CuWMoAl (space group F-43m, no. 216) / PBEsol / mean atomic volume 14.4 Å³ per atom